{"formula": "bixbyite holmium(III) oxide", "xc": "DFT (r2SCAN)", "rms vibrational amplitude of holmium along a single axis at T = 0 K [Å]": 0.029, "rms vibrational amplitude of oxygen along a single axis at T = 0 K [Å]": 0.053}